Simulation summary

1. ZnBr2 (space group I41/acd), neutral Br vacancy, site 16d at 0 0.25 0.0, Br-rich: r2SCAN+rVV10 formation energy 3.27 eV
2. Bi2 Br1 O4 Yb1 (space group P4/mmm, #123): r2SCAN magnetic moment 0.00 μB per atom